Simulation summary

According to r2SCAN+rVV10, Ba2ZnS3 (space group Pnma) has a unit cell volume of 634.3 Å³ and a number of formula units Z of 4.
At the MACE-MPA-0 (machine-learned potential) level, intermetallic AgCu$_{4}$ (space group P4$_{2}$/m) shows a conventional cell volume of 266.0 Å³ and a number of atoms in the cell of 20.
According to DFT-HSE06, FrCoF$_{6}$ (francium cobalt fluoride) (space group R-3) has a cell volume V (hexagonal axes, Z = 3) of 458.0 Å³ and a volume per atom of 19.08 Å³.
At the DFT-PBEsol level, Rb2CsKAg4Te4 (space group C2/m) shows a unit cell volume of 805.5 Å³ and a number of formula units Z of 2.
At the DFT-HSE06 level, BaSi$_{3}$O$_{7}$ (space group P2$_{1}$/c) shows a cell volume V (Z = 4) of 670.6 Å³.
According to DFT-PBE, SnCd$_{2}$GeO$_{6}$ (space group R3) has a cell volume (hexagonal axes) of 356.2 Å³ and a number of formula units Z of 3.
According to PET-OMat-S (machine-learned potential), CrAs$_{2}$ (chromium diarsenide) (space group C2/m) has a unit-cell volume (Z = 4) of 185.0 Å³ and a volume per atom of 15.42 Å³.
According to PET-OMat-S+D3(BJ) (machine-learned potential), Ga2In3As5 (space group R3m) has a cell volume V (hexagonal axes) of 790.4 Å³, a number of atoms in the cell of 30 and a volume per atom of 26.35 Å³.
According to DFT-PBE, rock-salt PbTe (space group Fm-3m) has a unit cell volume (8 atoms) of 282.5 Å³.
At the rVV10 level, V$_{2}$Te (vanadium telluride) (space group P4/nmm) shows a unit cell volume of 112.9 Å³ and a number of formula units Z of 2.
According to DFT-PBEsol, rock-salt AgCl (space group Fm-3m) has a unit cell volume (Z = 4) of 161.7 Å³ and a volume per atom of 20.21 Å³.
According to SevenNet-0 (machine-learned potential), LaCuO$_{3}$ (lanthanum copper oxide) (space group Pbcm) has a unit-cell volume (20 atoms) of 282.8 Å³.
At the DFT-r2SCAN level, Ruddlesden-Popper Ti$_{3}$Ca$_{4}$O$_{10}$ shows a unit cell volume (Z = 4) of 794.2 Å³ and a volume per atom of 11.68 Å³.
At the Tersoff (force field) level, Ge$_{5}$Si$_{3}$ (space group Cm) shows a volume of the unit cell of 691.3 Å³, a number of formula units Z of 4 and a volume per atom of 21.60 Å³.
According to PET-OMat-S (machine-learned potential), CuInTe$_{2}$ (copper indium telluride) (space group I-42d) has a cell volume V of 498.8 Å³ and a number of atoms in the cell of 16.
At the DFT-r2SCAN level, LaPdGe (space group I41md) shows a unit cell volume (12 atoms) of 277.9 Å³.
At the PET-OMAD-S (machine-learned potential) level, HfSnS$_{4}$ (hafnium tin sulfide) (space group Imma) shows a cell volume of 544.0 Å³, a number of atoms in the cell of 24 and a volume per atom of 22.66 Å³.
According to AM05, NaInS$_{2}$ (sodium indium sulfide) (space group R-3m) has a volume of the unit cell (hexagonal axes, Z = 3) of 255.6 Å³.
At the AM05 level, monazite-type europium phosphate shows a unit cell volume (Z = 4) of 287.3 Å³.
At the DFT (LDA) level, RbCr2O6 (space group Fd-3m) shows a unit cell volume of 883.1 Å³ and a number of atoms in the cell of 72.
According to DFT-r2SCAN, monoclinic iron germanide has a volume of the unit cell of 226.9 Å³ and a number of atoms in the cell of 16.
According to DFT-PBEsol, Mg$_{2}$Sc$_{6}$O (magnesium scandium oxide) (space group Fm-3m) has a unit-cell volume (36 atoms) of 729.8 Å³ and a volume per atom of 20.27 Å³.
According to DFT-r2SCAN, intermetallic Gd$_{3}$Ni$_{2}$Pb (space group Pmmn) has a volume of the conventional unit cell of 298.6 Å³ and a number of atoms in the cell of 12.
At the DFT-r2SCAN level, Ti$_{2}$Al$_{3}$Ge (titanium aluminum germanide) (space group Amm2) shows a cell volume V of 190.2 Å³ and a number of atoms in the cell of 12.